Calculated properties

TaNb2N3 [No. 71] was studied in DFT (PBEsol), where its conventional cell volume (12 atoms) equals 127.0 Å³.
KC [No. 142] was studied in DFT-LDA, where its volume of the unit cell (Z = 16) equals 772.1 Å³ and its volume per atom equals 24.13 Å³.
ScPtZn2 [No. 225] was studied in r2SCAN+SOC, where its unit-cell volume (16 atoms) equals 243.4 Å³.
HfTiTa2Si8 [P2] was studied in r2SCAN meta-GGA, where its unit cell volume equals 176.4 Å³ and its number of atoms in the cell equals 12.
Within PET-OMat-S+D3(BJ) (machine-learned potential), Hf2SSe3 [No. 12] is found to have a cell volume V of 568.9 Å³ and a number of formula units Z of 4.
Within OFR2, strontium dioxide [No. 63] is found to have a cell volume of 204.8 Å³, a number of atoms in the cell of 12 and a volume per atom of 17.07 Å³.
Within DFT (PBEsol), Pd8In [No. 139] is found to have a volume of the conventional unit cell (Z = 2) of 269.9 Å³.
Rb2TlFeCl6 [No. 166] was studied in r2SCAN+U+rVV10, where its cell volume (hexagonal axes, Z = 3) equals 920.7 Å³.
Within HSE06 hybrid DFT, La2TaNbS8 [No. 5] is found to have a cell volume of 561.9 Å³ and a number of formula units Z of 2.
Ba3IrAu [No. 146] was studied in optB86b-vdW, where its cell volume V (hexagonal axes, Z = 9) equals 1497 Å³.
Within r2SCAN+rVV10, CmPoBr [No. 129] is found to have a unit cell volume of 178.3 Å³ and a number of atoms in the cell of 6.
Cs3KAu4 [No. 229] was studied in PET-OMAD-S+D3(BJ) (machine-learned potential), where its conventional cell volume equals 497.8 Å³ and its number of atoms in the cell equals 16.
Within rVV10, SnPtSe4 [P-3m1] is found to have a unit cell volume (6 atoms) of 145.3 Å³.
lithium tetrathioantimonate [No. 217] was studied in DFT (PBEsol), where its unit cell volume equals 306.0 Å³ and its number of atoms in the cell equals 16.
Mg2Sc2Au3Zn [No. 115] was studied in SG4, where its cell volume (Z = 1) equals 142.4 Å³.
Within PET-OMat-S (machine-learned potential), Ta3W [Cmcm] is found to have a volume of the unit cell (Z = 4) of 282.6 Å³.
LiK2F6 [No. 189] was studied in r2SCAN meta-GGA, where its unit cell volume equals 123.8 Å³ and its number of formula units Z equals 1.
Within r2SCAN meta-GGA, Y2InS [R-3m] is found to have a unit cell volume (hexagonal axes, 12 atoms) of 300.6 Å³ and a volume per atom of 25.05 Å³.
Within r2SCAN meta-GGA, Be7Al2C2N4 [R-3c] is found to have a unit cell volume (hexagonal axes, 90 atoms) of 700.2 Å³.
Bi2NiTiO6 [No. 7] was studied in r2SCAN meta-GGA, where its volume of the unit cell equals 249.2 Å³ and its number of atoms in the cell equals 20.
AgCu3 [P4/mmm] was studied in r2SCAN meta-GGA, where its volume of the unit cell equals 103.5 Å³, its number of atoms in the cell equals 8 and its volume per atom equals 12.94 Å³.
Sc3Sn4Si [P-6] was studied in DFT (PBEsol), where its unit cell volume equals 177.2 Å³ and its number of atoms in the cell equals 8.
Zr2MoAg [No. 123] was studied in MACE-MPA-0 (machine-learned potential), where its conventional cell volume equals 78.07 Å³, its number of atoms in the cell equals 4 and its volume per atom equals 19.52 Å³.
Cu3Mg2GaO8 [No. 212] was studied in r2SCAN meta-GGA, where its unit cell volume (Z = 4) equals 572.9 Å³.
SnGe5Si2 [No. 35] was studied in HISS+SOC, where its unit cell volume equals 369.2 Å³ and its number of formula units Z equals 2.
Zr3Sn [No. 63] was studied in r2SCAN meta-GGA, where its unit-cell volume equals 370.9 Å³, its number of atoms in the cell equals 16 and its volume per atom equals 23.18 Å³.
TlHg2UBr6 [No. 225] was studied in r2SCAN+U, where its unit-cell volume equals 1681 Å³ and its number of formula units Z equals 4.
Within r2SCAN meta-GGA, Au3Bi [No. 194] is found to have a volume of the unit cell of 167.2 Å³, a number of formula units Z of 2 and a volume per atom of 20.90 Å³.
Hf5Fe2Cu [No. 156] was studied in r2SCAN meta-GGA, where its conventional cell volume (Z = 10) equals 1424 Å³ and its volume per atom equals 17.80 Å³.
Within rev-vdW-DF2, rock salt scandium(III) nitride [No. 225] is found to have a unit cell volume (Z = 4) of 90.56 Å³.
Ag4TiTeS3 [No. 8] was studied in HSE06 hybrid DFT, where its volume of the unit cell equals 437.4 Å³ and its number of formula units Z equals 2.
NaVMo2Se6 [No. 193] was studied in r2SCAN meta-GGA, where its conventional cell volume equals 456.8 Å³ and its number of atoms in the cell equals 20.